At the HSE level, the tin vanadium fluoride SnVF₄ [C2/c, #15] shows an electronic contribution to the dielectric constant of 2.98, an index of refraction of 1.73, an optical birefringence of 0.071, a sub-bandgap reflectance of 0.071 and an electronic contribution to the polarizability of 8.32 Å³ per formula unit.